DFT results

With r2SCAN meta-GGA, we obtain for Mo2 Ta1 (space group I4/mmm) a field gradient Vzz (Ta) of 0.95 ×10²¹ V/m², a field gradient's asymmetry (Ta) of 0.00, a quadrupole coupling size (Ta) of 72.5 MHz, a highest NQR line (Ta) of 15.5 MHz and a field gradient Vzz (Mo) of 0.02 ×10²¹ V/m².
With SevenNet-0 (machine-learned potential), we obtain for Mo1 Ni2 Pt1 (space group Pmm2) a bulk modulus of 227 GPa.
With r2SCAN+rVV10, we obtain for C₆H₁₆CoN₁₀O₈ (space group P1̄) a mean Bader basin volume (Co) of 9.3 Å³, a mean Bader basin volume (C) of 5.7 Å³, a mean Bader basin volume (O) of 15.7 Å³, a mean Bader basin volume (N) of 12.6 Å³ and a mean Bader basin volume (H) of 2.8 Å³.
Calculations on Ca1 Y8 (space group I4/mmm) with WC yield a density of states within about 0.4 eV of the Fermi level of 1.683 states/eV per atom.
Calculations on Mo1 S4 Se2 Te2 W3 (space group P3m1) with r2SCAN+rVV10 yield a states at Fermi level with spin-orbit coupling of 0.07 per eV per atom.
Calculations on MgPdCm₂O₆ (space group P2₁/c) with r2SCAN meta-GGA yield an electrons per atom (filled shells, O 2p) of 4.9 and a band centre from the valence band top (filled shells, O 2p) of -2.75 eV.
With HSE06 hybrid DFT, we obtain for Ag2 Cu1 O4 Sb1 (space group P1) a computed least direct gap of 1.27 eV, a computed band gap with spin-orbit coupling of 0.66 eV, a density of 6.30 g/cm³ and an energy above competing phases of 246 meV/atom.
Calculations on MnCo2Sn (space group Fm-3m) (+0.5% biaxial strain in the (111) plane) with r2SCAN meta-GGA yield a density of states within about 0.2 eV of the Fermi level of 0.453 states/eV per atom, a mean Fermi velocity of 4.727 10⁵ m/s, a spin polarisation near the Fermi level of 12.93 %, a largest spin moment on one atom of 3.478 μB, an energy relative to the unstrained cell of 0.761 meV/atom and a mean in-plane stress, positive in tension of 1.830 GPa. As measured, unstrained MnCo2Sn (L2_1, Fm-3m) has an ordered moment of 3.6 μB (for Mn).
With HSE06 hybrid DFT, we obtain for the AgAlS₂(103)/AgGaS₂(103) interface, fit 4 (remark: not checked against measurements) a valence offset (film less substrate) of -0.33 eV and a conduction offset (film less substrate) of 0.58 eV.
Calculations on the point defect Liᵢ in rock-salt magnesium oxide with the study of a defect (r2SCAN, against HSE06's band edges) yield a defect's formation energy in mid-gap, under the growth that favours it of 2.06 eV and an interstitial's formation energy in mid-gap, from its element of 2.03 eV.
With r2SCAN meta-GGA, we obtain for LiBaN (space group P42/mmc) a volume of 21 Å³ per atom.
Calculations on chalcopyrite cadmium germanium arsenide with DFT (PBEsol) yield a volume of 25 Å³ per atom.